{"compound": "Ca5PbCl12", "space_group": "C2/m", "method": "r2SCAN+rVV10", "EFG tensor eigenvalue V_zz for Pb [×10²¹ V/m²]": 10.8, "quadrupole asymmetry parameter for lead": 0.00}
{"compound": "NaCeO2", "space_group": "I41/amd", "method": "r2SCAN+U", "EFG tensor eigenvalue V_zz for Na [×10²¹ V/m²]": 2.13, "quadrupole asymmetry parameter for sodium": 0.00, "abs(C_Q) for Na [MHz]": 5.35, "highest ν_NQR(Na) [MHz]": 2.67, "EFG tensor eigenvalue V_zz for O [×10²¹ V/m²]": -1.82, "quadrupole asymmetry parameter for oxygen": 0.76}
{"compound": "TiO", "space_group": "P-6m2", "method": "r2SCAN+U", "EFG tensor eigenvalue V_zz for Ti [×10²¹ V/m²]": 1.53, "quadrupole asymmetry parameter for titanium": 0.00, "abs(C_Q) for Ti [MHz]": 9.14, "highest ν_NQR(Ti) [MHz]": 1.96, "EFG tensor eigenvalue V_zz for O [×10²¹ V/m²]": 0.72, "quadrupole asymmetry parameter for oxygen": 0.00}
{"compound": "ZrPdPtZn", "space_group": "No. 119", "method": "DFT-r2SCAN", "EFG tensor eigenvalue V_zz for Zr [×10²¹ V/m²]": -0.28, "quadrupole asymmetry parameter for zirconium": 0.00, "abs(C_Q) for Zr [MHz]": 1.19, "highest ν_NQR(Zr) [MHz]": 0.357, "EFG tensor eigenvalue V_zz for Pd [×10²¹ V/m²]": -2.19, "quadrupole asymmetry parameter for palladium": 0.00}
{"compound": "AgPdSnS₄", "space_group": "No. 74", "method": "DFT-r2SCAN", "EFG tensor eigenvalue V_zz for Ag [×10²¹ V/m²]": -3.32, "quadrupole asymmetry parameter for silver": 0.90, "EFG tensor eigenvalue V_zz for Sn [×10²¹ V/m²]": -7.42, "quadrupole asymmetry parameter for tin": 0.15}
{"compound": "HfTaB₃", "space_group": "No. 63", "method": "DFT-r2SCAN", "EFG tensor eigenvalue V_zz for Hf [×10²¹ V/m²]": 8.39, "quadrupole asymmetry parameter for hafnium": 0.07, "abs(C_Q) for Hf [MHz]": 684, "highest ν_NQR(Hf) [MHz]": 146, "EFG tensor eigenvalue V_zz for Ta [×10²¹ V/m²]": 12.3, "quadrupole asymmetry parameter for tantalum": 0.17}
{"compound": "C₆H₈N₂O", "space_group": "No. 14", "method": "r2SCAN+rVV10", "EFG tensor eigenvalue V_zz for O [×10²¹ V/m²]": 15.8, "quadrupole asymmetry parameter for oxygen": 1, "abs(C_Q) for O [MHz]": 9.77, "highest ν_NQR(O) [MHz]": 2.59}
{"compound": "YScGa", "space_group": "No. 62", "method": "DFT-r2SCAN", "EFG tensor eigenvalue V_zz for Y [×10²¹ V/m²]": -2.56, "quadrupole asymmetry parameter for yttrium": 0.86, "EFG tensor eigenvalue V_zz for Sc [×10²¹ V/m²]": -1.40, "quadrupole asymmetry parameter for scandium": 0.52, "abs(C_Q) for Sc [MHz]": 7.47, "highest ν_NQR(Sc) [MHz]": 1.56}